First-principles data

1. orthorhombic Cu2ZnZrSe4 (space group #39): DFT (r2SCAN) conventional cell volume 742.1 Å³, number of formula units Z 4
2. rhombohedral Hg3Sc2S6 (space group #148): r2SCAN+rVV10 conventional cell volume (hexagonal axes) 847.4 Å³, number of atoms in the cell 33, volume per atom 25.68 Å³
3. δ-WN: DFT (r2SCAN) conventional cell volume 20.50 Å³, number of atoms in the cell 2
4. NiCu (space group C2/m): DFT (PBEsol) conventional cell volume (8 atoms) 86.12 Å³
5. In2Se3S2 (space group Cm): SevenNet-l3i5+D3(BJ) (machine-learned potential) conventional cell volume (14 atoms) 365.0 Å³
6. orthorhombic CsPbBr3 (space group #62): DFT (LDA) conventional cell volume (Z = 4) 684.1 Å³
7. InSnSiN3 (space group P21): r2SCAN+rVV10 conventional cell volume (36 atoms) 514.1 Å³
8. monoclinic Si4GeCSn2 (space group #6): PET-OMat-S (machine-learned potential) conventional cell volume 171.0 Å³, number of formula units Z 1
9. cubic K3SbBr6 (space group #225): WC conventional cell volume (40 atoms) 1533 Å³
10. trigonal HgSbS2 (space group #156): DFT (PBE) conventional cell volume (4 atoms) 120.4 Å³
11. tetragonal HfTiNbC3 (space group #107): SevenNet-l3i5 (machine-learned potential) conventional cell volume 138.0 Å³, number of atoms in the cell 12
12. Sc5In3N8 (space group Immm): r2SCAN+D3(BJ)-ATM conventional cell volume (32 atoms) 377.0 Å³
13. TiGeO4 (space group P-421m): DFT (r2SCAN) conventional cell volume (Z = 2) 118.9 Å³
14. orthorhombic FeNi2 (space group #71): DFT (r2SCAN) conventional cell volume 65.70 Å³, number of atoms in the cell 6
15. cubic MnGa4 (space group #229): DFT (PBE) conventional cell volume (10 atoms) 177.1 Å³
16. cubic WV4Al (space group #216): hybrid DFT (HSE06) conventional cell volume 333.1 Å³, number of atoms in the cell 24
17. trigonal BaYO6I (space group #149): SevenNet-0 (machine-learned potential) conventional cell volume 156.4 Å³, number of atoms in the cell 9
18. tetragonal Ga2AlN2P (space group #119): PET-OMAD-S (machine-learned potential) conventional cell volume (Z = 2) 162.1 Å³
19. monoclinic Pr2Lu4O9 (space group #8): DFT (r2SCAN) conventional cell volume 422.7 Å³, number of atoms in the cell 30
20. Zr2PtH2 (space group I4/mmm): DFT (r2SCAN) conventional cell volume (Z = 2) 130.0 Å³
21. rhombohedral HgZnSe2 (space group #160): AM05 conventional cell volume (hexagonal axes) 308.2 Å³, number of atoms in the cell 12
22. 2H delafossite CuInO2: DFT (PBE) conventional cell volume 114.2 Å³, number of atoms in the cell 8
23. trigonal HfSnS2Te2 (space group #156): HSE06+D3(BJ) conventional cell volume (6 atoms) 151.5 Å³
24. MnCoGa (space group I4mm): hybrid DFT (HSE06) (remark: doubtful) conventional cell volume 81.56 Å³, number of formula units Z 2